Computed values

DFT (r2SCAN) predicts that monoclinic PdAuF₆ (palladium gold fluoride) (space group No. 14) has a nearest neighbours (Pd–F) of 1.91 Å and a nearest neighbours (Au–F) of 2.09 Å.
r2SCAN+rVV10 gives triclinic C₈H₈BrNO₄S (space group No. 2) a nearest neighbours (C–Br) of 1.90 Å.
DFT (r2SCAN) gives orthorhombic Cu₂NiTe₄ (copper nickel telluride) (space group No. 74) a nearest neighbours (Cu–Te) of 2.52 Å and a nearest neighbours (Ni–Te) of 2.59 Å.
DFT (r2SCAN) predicts that Cs2CaRuH6 (space group P-3m1) has a nearest neighbours (Ru–H) of 1.75 Å, a nearest neighbours (Ca–H) of 2.29 Å and a nearest neighbours (Cs–H) of 3.01 Å.
DFT (r2SCAN) predicts that tetragonal Ba₅AuIn₄ intermetallic (space group No. 123) has a nearest neighbours (Ba–Au) of 3.54 Å and a nearest neighbours (Ba–In) of 3.64 Å.
DFT (r2SCAN) predicts that trigonal Ti₂Ni₄Al₃ intermetallic (space group No. 164) has a nearest neighbours (Ni–Ni) of 2.40 Å, a nearest neighbours (Ti–Ni) of 2.44 Å and a nearest neighbours (Ni–Al) of 2.46 Å.
r2SCAN+rVV10 predicts that monoclinic Y₄SbAsTe₂ (space group No. 10) has a nearest neighbours (Y–As) of 2.89 Å, a nearest neighbours (Y–Sb) of 3.00 Å and a nearest neighbours (Y–Te) of 3.08 Å.
DFT (r2SCAN) gives tetragonal MnAu₄Zn₅ intermetallic (space group No. 123) a nearest neighbours (Au–Zn) of 2.69 Å and a nearest neighbours (Mn–Zn) of 2.69 Å.
r2SCAN+rVV10 gives rhombohedral Na₂PbCl₆ (sodium lead chloride) (space group No. 148) a nearest neighbours (Pb–Cl) of 2.55 Å and a nearest neighbours (Na–Cl) of 2.78 Å.
DFT (r2SCAN) predicts that FrAgF5 (space group Immm) has a nearest neighbours (Ag–F) of 1.91 Å and a nearest neighbours (Fr–F) of 3.29 Å.
DFT (r2SCAN) predicts that tetragonal Pd₄Te (palladium telluride) (space group No. 114) has a nearest neighbours (Pd–Te) of 2.60 Å.
r2SCAN+rVV10 predicts that triclinic CoSc₆I₁₀ (cobalt scandium iodide) (space group No. 2) has a nearest neighbours (Co–Sc) of 2.34 Å and a nearest neighbours (Sc–I) of 2.85 Å.
r2SCAN+rVV10 predicts that monoclinic C₄H₄ILiO₅ (space group No. 14) has a nearest neighbours (H–O) of 0.97 Å, a nearest neighbours (H–C) of 1.08 Å, a nearest neighbours (C–O) of 1.22 Å, a nearest neighbours (C–C) of 1.34 Å, a nearest neighbours (Li–O) of 1.88 Å and a nearest neighbours (C–I) of 2.09 Å.
r2SCAN+rVV10 gives tetragonal Ca₃AsBr₂Cl (space group No. 123) a nearest neighbours (Ca–As) of 2.90 Å, a nearest neighbours (Ca–Br) of 2.90 Å and a nearest neighbours (Ca–Cl) of 2.90 Å.
DFT (r2SCAN) predicts that orthorhombic CaLa₃VO₈ (calcium lanthanum vanadium oxide) (space group No. 63) has a nearest neighbours (V–O) of 1.70 Å, a nearest neighbours (Ca–O) of 2.21 Å and a nearest neighbours (La–O) of 2.37 Å.
DFT (r2SCAN) predicts that Y2AuGe2 (space group P4/mbm) has a nearest neighbours (Ge–Ge) of 2.54 Å, a nearest neighbours (Au–Ge) of 2.78 Å and a nearest neighbours (Y–Ge) of 2.91 Å.
r2SCAN+U predicts that rhombohedral Ni₂FePaO₆ (nickel iron protactinium oxide) (space group No. 146) has a nearest neighbours (Fe–O) of 1.99 Å, a nearest neighbours (Ni–O) of 2.02 Å and a nearest neighbours (Pa–O) of 2.15 Å.
r2SCAN+rVV10 gives orthorhombic Na₂PbAt₄ (space group No. 65) a nearest neighbours (Na–At) of 3.27 Å and a nearest neighbours (Pb–At) of 3.32 Å.
r2SCAN+rVV10 gives triclinic C₈H₆F₃NO (space group No. 2) a nearest neighbours (H–N) of 1.02 Å, a nearest neighbours (C–H) of 1.08 Å, a nearest neighbours (C–O) of 1.25 Å, a nearest neighbours (C–F) of 1.34 Å and a nearest neighbours (C–C) of 1.38 Å.
DFT (r2SCAN) predicts that triclinic Sr₂InReN₄ (strontium indium rhenium nitride) (space group No. 2) has a nearest neighbours (Re–N) of 1.79 Å, a nearest neighbours (In–N) of 2.27 Å and a nearest neighbours (Sr–N) of 2.57 Å.
DFT (r2SCAN) predicts that triclinic PaPu₄S₅ (protactinium plutonium sulfide) (space group No. 2) has a nearest neighbours (Pa–S) of 2.78 Å and a nearest neighbours (Pu–S) of 2.80 Å.
DFT (r2SCAN) predicts that tetragonal Fe₆AlGe (iron aluminum germanide) (space group No. 123) has a nearest neighbours (Fe–Fe) of 2.52 Å, a nearest neighbours (Fe–Ge) of 2.52 Å and a nearest neighbours (Fe–Al) of 2.53 Å.
DFT (r2SCAN) gives Pd4SbTe (space group Cmc21) a nearest neighbours (Pd–Sb) of 2.63 Å and a nearest neighbours (Pd–Te) of 2.66 Å.
DFT (r2SCAN) predicts that monoclinic NaVWO₆ (sodium vanadium tungsten oxide) (space group No. 8) has a nearest neighbours (V–O) of 1.61 Å, a nearest neighbours (W–O) of 1.73 Å and a nearest neighbours (Na–O) of 2.34 Å.
DFT (r2SCAN) gives monoclinic Sc₂TaC₂ (scandium tantalum carbide) (space group No. 15) a nearest neighbours (Ta–C) of 2.08 Å and a nearest neighbours (Sc–C) of 2.32 Å.
DFT (r2SCAN) gives orthorhombic Ti₃Ta₃Sn₂ intermetallic (space group No. 25) a nearest neighbours (Ti–Ta) of 2.60 Å, a nearest neighbours (Ti–Ti) of 2.61 Å, a nearest neighbours (Ta–Ta) of 2.62 Å and a nearest neighbours (Ti–Sn) of 2.92 Å.
DFT (r2SCAN) gives hexagonal Pb₅V₃O₁₂F (space group No. 176) a nearest neighbours (V–O) of 1.71 Å, a nearest neighbours (Pb–O) of 2.43 Å and a nearest neighbours (Pb–F) of 2.49 Å.
DFT (r2SCAN) predicts that tetragonal Ba₅Tm₈Zn₄O₂₁ (barium thulium zinc oxide) (space group No. 87) has a nearest neighbours (Zn–O) of 1.97 Å, a nearest neighbours (Tm–O) of 2.24 Å and a nearest neighbours (Ba–O) of 2.64 Å.
r2SCAN+U predicts that Sr2CaCu3O6 (space group P4/mmm) has a nearest neighbours (Cu–O) of 1.79 Å, a nearest neighbours (Ca–O) of 2.44 Å and a nearest neighbours (Sr–O) of 2.67 Å.
r2SCAN+rVV10 predicts that monoclinic P (space group No. 6) has a nearest neighbours (P–P) of 2.20 Å.
r2SCAN+U gives low-temperature 4H-SrMnO₃ a nearest neighbours (Mn–O) of 1.87 Å and a nearest neighbours (Sr–O) of 2.58 Å.
r2SCAN+rVV10 predicts that Y4PdTeSe2 (space group P2/m) has a nearest neighbours (Y–Se) of 2.83 Å, a nearest neighbours (Y–Pd) of 2.84 Å and a nearest neighbours (Y–Te) of 3.02 Å.